We ran HSEsol on MoPt2-type VPt2 (-1.5% equibiaxial strain in (010)) and found that its N(E) within ~0.2 eV of E_F is 0.453 states/eV per atom, its ⟨v_F⟩ is 7.004 10⁵ m/s, its strain energy per atom is 7.625 meV atom⁻¹ and its average in-plane stress (σ_xx + σ_yy)/2 (tensile > 0) is -6.393 GPa.

When YMgGa (P63mc) (at 4 gigapascals) is calculated with MS1, the N(E) within ~0.2 eV of E_F is 0.473 states/eV per atom.

We ran optB88-vdW on WRh3 (P63/mmc) and found that its N(E) within ~0.2 eV of E_F is 0.768 states/eV per atom.

When Ta5Mn (Cmmm) (-1.5% equibiaxial strain in (001)) is calculated with PBEsol, the N(E) within ~0.2 eV of E_F is 0.972 states/eV per atom, the strain energy per atom is 7.099 meV atom⁻¹ and the average in-plane stress (σ_xx + σ_yy)/2 (tensile > 0) is -4.763 GPa.

We ran PBEsol on YIn2Te2S2 (Cm) and found that its N(E) within ~0.2 eV of E_F is 0.317 states/eV per atom.

We ran PBEsol on In2Te (C2/m) and found that its N(E) within ~0.2 eV of E_F is 0.241 states/eV per atom.

We ran r2SCAN on YZr2N3 (I4/mmm) and found that its N(E) within ~0.2 eV of E_F is 0.260 states/eV per atom, its isotropically averaged Drude plasma energy is 6.278 eV, its ω_p (basal plane) is 6.709 eV, its c-axis Drude plasma frequency is 5.313 eV, its direction-averaged ρλ is 11.37 10⁻¹⁶ Ω m² and its resistivity–mean free path product in the basal plane is 10.22 10⁻¹⁶ Ω m².

We ran r2SCAN+SOC on Nb4C3N (Cmmm) (on the lattice of Hf4C3N) and found that its N(E) within ~0.2 eV of E_F is 0.281 states/eV per atom.

When WNi3 (Pm-3m) is calculated with rev-vdW-DF2, the N(E) within ~0.2 eV of E_F is 1.593 states/eV per atom, the ⟨v_F⟩ is 1.778 10⁵ m/s, the spin polarization near the Fermi level is 36.49 % and the maximum site-projected spin moment is 0.769 Bohr magnetons.

When Fe6InSi (P4/mmm) is calculated with PBEsol+SOC, the N(E) within ~0.2 eV of E_F is 0.778 states/eV per atom, the maximum site-projected spin moment is 2.586 Bohr magnetons and the maximum absolute site-resolved orbital moment m_orb is 0.061 Bohr magnetons.

We ran TASK on PdNiGe2 (P21/m) (uniaxial strain ∥ [001]: -2.4%) and found that its N(E) within ~0.2 eV of E_F is 0.292 states/eV per atom.

We ran WC on Sc2InO (R-3m) and found that its N(E) within ~0.2 eV of E_F is 0.297 states/eV per atom and its ⟨v_F⟩ is 5.328 10⁵ m/s.

When FePd2Al3 (P4/mmm) is calculated with optB88-vdW, the N(E) within ~0.2 eV of E_F is 0.459 states/eV per atom.

When TiMo2Al2 (P4/mbm) is calculated with SCAN, the N(E) within ~0.2 eV of E_F is 0.297 states/eV per atom.

When Li2CdF6 (Fm-3m) is calculated with PBEsol (remark: doubtful: a missing or small moment may come from starting with too little spin, or none), the N(E) within ~0.2 eV of E_F is 0.722 states/eV per atom.

When NiGe (P4/nmm) is calculated with HISS, the N(E) within ~0.2 eV of E_F is 0.215 states/eV per atom and the ⟨v_F⟩ is 8.710 10⁵ m/s.